First-principles data

[HSE06 hybrid DFT] Cu2Na2Si4O11 in P-1, triclinic, (010)-oriented surface, Na termination above O and Si, from the bulk band edges: surface ionization potential (IP) = 6.3 eV
[r²SCAN+rVV10] Sc15Os5C19 in Cm: enthalpy of formation = -0.5 eV/atom